HfPd2Ga [Fm-3m] | PET-OMAD-S (machine-learned potential) | volume of the conventional unit cell (Z = 4) 254.8 Å³ | volume per atom 15.93 Å³
Cd4MgSe2Te3 [Imm2, no. 44] | r2SCAN+rVV10 | volume of the conventional unit cell 635.1 Å³ | number of formula units Z 2 | volume per atom 31.75 Å³
YTiNb2Ge2 [P4mm, no. 99] | SCAN | volume of the conventional unit cell 114.9 Å³ | number of atoms in the cell 6
BiNbO4 [I41/a] | HSE06 hybrid DFT | volume of the conventional unit cell (24 atoms) 320.3 Å³
TaCu2 [P6/mmm, no. 191] | r2SCAN meta-GGA | volume of the conventional unit cell (3 atoms) 40.35 Å³
epsilon-Ag3Sn [Pmmn, no. 59] | MACE-MPA-0 (machine-learned potential) | volume of the conventional unit cell 155.8 Å³ | number of formula units Z 2
AgScSe2 [I4_1/amd, no. 141] | MACE-MPA-0 (machine-learned potential) | volume of the conventional unit cell (Z = 4) 364.5 Å³
CdZnSeTe [I-4m2] | Stillinger-Weber (force field) | volume of the conventional unit cell (32 atoms) 896.8 Å³ | volume per atom 28.03 Å³
silver aluminum ditelluride [I-42d, no. 122] | PET-OMAD-S (machine-learned potential) | volume of the conventional unit cell (16 atoms) 480.2 Å³
Pt2In3 [P-3m1] | SevenNet-0 (machine-learned potential) | volume of the conventional unit cell 104.5 Å³ | number of formula units Z 1 | volume per atom 20.90 Å³
Ag6SnSb [Pmm2, no. 25] | PET-OMat-S (machine-learned potential) | volume of the conventional unit cell (8 atoms) 157.0 Å³
Rh3Zn [Pm-3m, no. 221] | MS0 | volume of the conventional unit cell (Z = 1) 54.13 Å³
ZrSiGe [Pm] | AM05 | volume of the conventional unit cell (6 atoms) 102.3 Å³ | volume per atom 17.05 Å³
Nb3B4 [Immm, no. 71] | r2SCAN meta-GGA | volume of the conventional unit cell 146.4 Å³ | number of formula units Z 2 | volume per atom 10.46 Å³
LiMgPdAu [F-43m] | optB86b-vdW | volume of the conventional unit cell (Z = 4) 254.7 Å³
Al3In5N8 [Cm] | PET-OMat-S (machine-learned potential) | volume of the conventional unit cell 441.7 Å³ | number of atoms in the cell 32
ScIn2AlN4 [P3m1] | DFT-LDA | volume of the conventional unit cell 109.0 Å³ | number of formula units Z 1
MgHgSe2 [P3m1] | DFT (PBE) | volume of the conventional unit cell 115.3 Å³ | number of formula units Z 1
Ta4SiC5 [R3m, no. 160] | r2SCAN+rVV10 | volume of the conventional unit cell (hexagonal axes, Z = 3) 382.3 Å³
MgSc5Cu3Ni3 [Imm2] | r2SCAN meta-GGA | volume of the conventional unit cell 384.2 Å³ | number of atoms in the cell 24
CoIr7 [Fm-3m, no. 225] | mBEEF | volume of the conventional unit cell (32 atoms) 428.2 Å³
Al5InAs6 [P31m, no. 157] | PET-OMat-S (machine-learned potential) | volume of the conventional unit cell (12 atoms) 293.0 Å³
ZrPd3Zn2 [P4/mmm, no. 123] | r2SCAN meta-GGA | volume of the conventional unit cell 91.92 Å³ | number of formula units Z 1
Ra2BiTaO6 [I4/m] | r2SCAN meta-GGA | volume of the conventional unit cell (20 atoms) 326.4 Å³ | volume per atom 16.32 Å³
Hf2Nb2B3 [C2/m, no. 12] | DFT (PBEsol) | volume of the conventional unit cell 201.5 Å³ | number of atoms in the cell 14
LaYTiO5 [P2_1/m, no. 11] | r2SCAN meta-GGA | volume of the conventional unit cell (16 atoms) 230.7 Å³
HfZr3Mn8 [P3m1, no. 156] | PET-OMat-S (machine-learned potential) | volume of the conventional unit cell 171.2 Å³ | number of formula units Z 1 | volume per atom 14.27 Å³
YCo2As2 [I4/mmm, no. 139] | r2SCAN meta-GGA | volume of the conventional unit cell 156.9 Å³ | number of atoms in the cell 10 | volume per atom 15.69 Å³
WMo2GeSi5 [Cm, no. 8] | r2SCAN meta-GGA | volume of the conventional unit cell (18 atoms) 246.1 Å³
tungsten triselenide [Imma, no. 74] | MS0 | volume of the conventional unit cell (16 atoms) 367.2 Å³
Hf2Ni2GaBi [I-42d, no. 122] | r2SCAN meta-GGA | volume of the conventional unit cell 438.6 Å³ | number of atoms in the cell 24
Ti3Ta2MoB4 [P2/m, no. 10] | r2SCAN meta-GGA | volume of the conventional unit cell 118.7 Å³ | number of formula units Z 1